Calculations on Cd5SnS4Se2 (space group P-3m1) with PET-OMAD-S (machine-learned potential) yield a unit cell volume of 254.4 Å³ and a number of atoms in the cell of 12.
With PET-MAD-S 1.6 (machine-learned potential), we obtain for In₆P₃AsSb₂ (space group No. 156) a unit cell volume (12 atoms) of 348.5 Å³ and a volume per atom of 29.04 Å³.
With LDA, we obtain for 1T-TiSeS a unit cell volume of 55.65 Å³, a number of formula units Z of 1 and a volume per atom of 18.55 Å³.
With r²SCAN, we obtain for the indium aluminum nitride In₂AlN₃ (space group No. 36) a unit cell volume (Z = 4) of 326.2 Å³.
Calculations on the rhenium manganese hydride ReMn₅H₃ (space group No. 157) with PBE yield a unit cell volume of 74.88 Å³ and a number of formula units Z of 1.
Calculations on the Mo-Ru compound MoRu₃ (space group No. 194) with PBE yield a unit cell volume of 113.8 Å³ and a number of formula units Z of 2.
With revPBE+D3, we obtain for AsSeI (space group P21/c) a unit cell volume (12 atoms) of 325.1 Å³.
With r2SCAN+rVV10, we obtain for the copper platinum telluride CuPt₂Te₄ (space group No. 65) a unit cell volume (28 atoms) of 693.6 Å³.